Simulation summary

At the r2SCAN+rVV10 level, 3R-TaS2 shows a field gradient Vzz (Ta) of -17.4 ×10²¹ V/m², a field gradient's asymmetry (Ta) of 0.11, a quadrupole coupling size (Ta) of 1335 MHz and a highest NQR line (Ta) of 286 MHz.

At the DFT (r2SCAN) level, BaSrCaIn2Sb4 (P21/m) (2 + 2 superlattice) shows a density of states within about 0.4 eV of the Fermi level of 0.202 states/eV per atom.

At the DFT (r2SCAN) level, Pd6GaAl2 (#136) shows an electrons per atom (filled shells, Al 3p) of 2.0 and a band centre from the Fermi level (filled shells, Al 3p) of -3.90 eV.

At the the study of adsorption in HSE06+D4 (starting from r2SCAN's structures) level, the (111) surface of Zr4Pt2N (#227) shows an adsorption energy of H by HSE06+D4 of -1.22 eV.

According to r2SCAN+U, Cu2InRuO6 (C2/c) has an electrons per atom (filled shells, Cu 3d) of 9.2, a band centre from the valence band top (filled shells, Cu 3d) of -3.78 eV, an electrons per atom (filled shells, In 5s) of 0.5, a band centre from the valence band top (filled shells, In 5s) of -5.71 eV, an electrons per atom (filled shells, In 5p) of 0.7 and a band centre from the valence band top (filled shells, In 5p) of -4.40 eV.

At the r2SCAN shifted to the HSE06 gap level, CsLiRuF6 (#149) shows a calculated onset above band gap of 0.03 eV, an onset of direct absorption at 10 per μm of 6.50 eV, a direct absorption at 589 nm of 0.00 per μm and an efficiency of an ideal solar cell 0.5 μm thick by direct absorption of 2.3 %.

At the hybrid DFT (HSE06) level, a Li dopant on a Cd site in ordered Cd0.5Zn0.5S (#26) (remark: further charges may be stable) shows a transition level above valence band (+1/-1) of 0.29 eV and a transition level below conduction band (+1/-1) of 2.32 eV.

At the TPSSh level, KY2FeO6 (R-3) shows a calculated band gap of 1.94 eV.